Simulation summary

B2 O5 Pb2 (space group P1), (011) face by r2SCAN+rVV10 → E_surf 0.77 J/m²
Pu3 Rb3 Sb1 Se8 (space group R-3m) by r2SCAN+rVV10 → magnetic moment 0.93 μB per atom
C3H9ClSn (space group P21/m), at 2 GPa by TM (remark: doubtful) → hole effective mass m_h* harmonically averaged over directions 2.441 m₀
Al2 B1 Ru2 Sr1 (space group P4/mmm) by DFT (r2SCAN) → spectral reflectance R(λ) at 450 nm 39 %, spectral reflectance R(λ) at 550 nm 34 %, spectral reflectance R(λ) at 633 nm 37 %, spectral reflectance R(λ) at 650 nm 37 %